Calculated properties

ordered ZrIn0.5Al0.25Ga0.25 (Cmmm), SL with (m, n) = (2, 2)
functional: r2SCAN meta-GGA
average distance between Ga and its 12 nearest neighbours: 3.074 Å